{"formula": "Sc2PtCu", "sg": "#123", "xc": "DFT-r2SCAN", "product of resistivity and electron mean free path along the least favourable axis [×10⁻¹⁶ Ω m²]": 9.40}
{"formula": "HfSnO4", "sg": "#65", "xc": "DFT-HSE06", "calculated band gap [eV]": 4.12}
{"formula": "CuFe2(AsO4)2(OH)2", "sg": "#2", "xc": "r2SCAN+U", "mean Cu on-site force constant [N/m]": 230, "mean Fe on-site force constant [N/m]": 261, "mean H on-site force constant [N/m]": 265, "mean As on-site force constant [N/m]": 753, "mean O on-site force constant [N/m]": 296}
{"formula": "FrPu2Cl6", "sg": "#12", "xc": "r2SCAN+rVV10", "ΔHf [eV/atom]": -2.40}